DFT results

GGA-PBEsol run on trigonal Pb2HgZn3Te6 (P3m1, trigonal) finished: cell volume = 405.9 Å³, number of atoms in the cell = 12, volume per atom = 33.83 Å³
PET-OMAD-S (machine-learned potential) run on monoclinic CaBiTe3 (C2/m, monoclinic) (remark: doubtful: it relaxed to a cell whose proportions differ from the given one's by over 8%) finished: volume of the unit cell (Z = 4) = 785.4 Å³, volume per atom = 39.27 Å³
PW91 run on rhombohedral NaLiNb2O6 (R3, rhombohedral) finished: conventional cell volume (hexagonal axes) = 370.9 Å³, number of formula units Z = 3
revPBE+D3 run on orthorhombic IrSe2 (Pnma, orthorhombic) finished: volume of the conventional unit cell (Z = 8) = 460.8 Å³, volume per atom = 19.20 Å³